{"formula": "K₆CdCl₈", "sg": "Fm3̄m, No. 225", "case": "temperature: 300", "xc": "Boltzmann equation in PET-MAD, on a structure that the potential relaxed and DFT didn't", "average phonon linewidth as a percentage of frequency at 300 K from a BTE calculation with a machine learning potential (MLP) [%]": 4.38}
{"formula": "PdSi₁₂As₆", "sg": "R3̄, No. 148", "case": "temperature: 300", "xc": "Boltzmann equation in PET-MAD, on a structure that the potential relaxed and DFT didn't", "average phonon linewidth as a percentage of frequency at 300 K from a BTE calculation with a machine learning potential (MLP) [%]": 8.81}